First-principles data

compound, space group, system, theory, result
TbCoGe, Pnma, -, r2SCAN meta-GGA, dNN(Co–Ge) 2.49 angstrom; dNN(Tb–Co) 2.86 angstrom
Ca₃Al₂O₆ (tricalcium aluminate), I4/mmm, "(101) facet, 7.2-Å-thick slab", HSE06 hybrid DFT, calculated minimum direct energy gap 4.812 eV
InGaBi, I4mm, -, r²SCAN+rVV10, Drude plasma energy ħΩ_p 8.88 eV; Fermi velocity vF (rms) 12.7 ×10⁵ m/s; λ × ρ0 8.50 ×10⁻¹⁶ Ω m²; plasma frequency along the direction where it is lowest 8.06 eV; maximum plasma energy ħω_p 9.27 eV; resistivity × MFP along the best axis 7.78 ×10⁻¹⁶ Ω m²
Sb3O4F, P21/c, -, r2SCAN meta-GGA, one-dimensional rms displacement of Sb atoms at 298 K 0.125 angstrom; one-dimensional rms displacement of O atoms at 298 K 0.139 angstrom; one-dimensional rms displacement of F atoms at 298 K 0.166 angstrom
SrAu₂Zn₄, Pnma, -, r2SCAN meta-GGA, ΔHf -0.39 eV per atom
Ba₂MgIn₂Sb₄, C2/m, -, HSE06 hybrid DFT, bandgap calculated with spin–orbit coupling (SOC) 0.00 eV
Rb₂KPdF₆, I4/m, -, r2SCAN meta-GGA, dNN(Pd–F) 1.96 angstrom; dNN(K–F) 2.53 angstrom; dNN(Rb–F) 2.89 angstrom
Ti₃V₃Pt₂, R32, -, r2SCAN meta-GGA, logarithmic volume derivative of the magnetic moment 8.48; modulus of hydrostatic compression 181 GPa
MoFeAs, Pnma, -, r2SCAN meta-GGA, g(EF) 0.51 per eV per atom
Rb₂CaSe₂O₈, R3̄m, -, evGW0@r²SCAN, calculated minimum direct energy gap 7.755 eV
Mn₃Ni₂Pt₃, Immm, -, r2SCAN meta-GGA, C44 115 GPa; C55 113 GPa; C66 110 GPa
Ni₉Sn₂Ge, P4/mmm, -, r2SCAN meta-GGA, net magnetic moment μ 0.04 μB per atom
Cs3RbS2, P-4m2, at 0.5 GPa, PBE0, calculated band-gap energy 3.54 eV
BaAgScSe₃, P2₁/m, point defect Ba_Ag, HSE06 hybrid DFT, trap level Et − Ev (+/0) 1.39 eV; trap depth Ec − Et (+/0) 0.03 eV
MoFe₂B₄, Immm, "(011) facet, Fe termination above B", r2SCAN meta-GGA, electron work function 4.53 eV
PtSbSe₄, C2/m, -, r²SCAN+rVV10, imaginary part of the interband dielectric function at 3 eV 19; imaginary part of the interband dielectric function at 5 eV 9.3
MgCdZn₂S₄, P4̄2m, -, PBEsol+D3(BJ), mean atomic volume 20.7 Å³ per atom
BaHI3O9, P21/c, self-trapped electron, r2SCAN meta-GGA, self-trapping energy 1.25 eV; trap level below the conduction band edge 2.72 eV; structural distortion energy ΔE_dist 1.47 eV; hopping barrier 0.47 eV
AgHgI₂, P1̄, -, r²SCAN+rVV10 shifted to the HSE06 gap, calculated absorption threshold measured from the band-gap energy 0.49 eV; energy at which direct absorption first reaches 10 per micrometre 3.02 eV; absorption coefficient at 589 nm from direct transitions 0.00 per μm; ideal solar cell efficiency for a 0.5 μm thick absorber with direct absorption only 5.0 %
Cs₂KIrF₆, Fm3̄m, -, r2SCAN meta-GGA, hull distance 0.0 meV atom⁻¹; atomization energy per atom 4.02 eV per atom; ρ 5.39 g/cc; energy of formation including the spin-orbit interaction -2.565 eV per atom
YScO₂(O₂), Cm, -, r2SCAN meta-GGA, piezoelectric stress coefficient e33 maximized over crystal orientation 0.65 C m⁻²; maximum longitudinal piezoelectric coefficient d33* 6.9 pC/N; max. shear d coefficient 10.8 pC/N; magnitude of the hydrostatic piezoelectric coefficient dh 0.5 pC/N; highest longitudinal piezoelectric coefficient g 55.3 mV m/N; max. thickness-mode k² 1.5 %
SrCu₂O₂, I4₁/amd, +1.6% uniaxial deformation along [110], GGA-PBEsol, mean atomic volume 14.4 Å³ per atom
Li₂Sc₂USe₆, C2/m, -, r2SCAN meta-GGA, hull distance 21 meV atom⁻¹; atomization energy per atom 4.63 eV per atom; ρ 5.18 g/cc; energy of formation including the spin-orbit interaction -1.736 eV per atom
In₆ReO₁₂, R3̄, -, r2SCAN meta-GGA, Re NQCC (absolute value) 1102 MHz; highest Re NQR frequency 331 MHz